DFT results

Crystal & Symmetry & System & Functional & Remark & Result \\
\hline
cubic In2O3 & - & Mo-Hf pair (Mo_In–Hf_In) & HSE06 & Hf_In–Mo_In(+4) may not be converged; shallow levels aren't counted & highest charge state in which the defect is stable 4 e \\
2H-WS2 & P63/mmc & vacancy of W next to interstitial H & HSE06 & shallow levels aren't counted & highest charge state in which the defect is stable 0 e; lowest stable charge state -2 e \\
hexagonal GaN & - & Si-Fe pair (Si_Ga–Fe_Ga) & HSE06 & shallow levels aren't counted & highest charge state in which the defect is stable 1 e; lowest stable charge state 0 e \\
N2OSi2 & Cmc21, no. 36 & vacancy-C pair (V_O–C_N) & HSE06 & shallow levels aren't counted & highest charge state in which the defect is stable 2 e; lowest stable charge state -2 e \\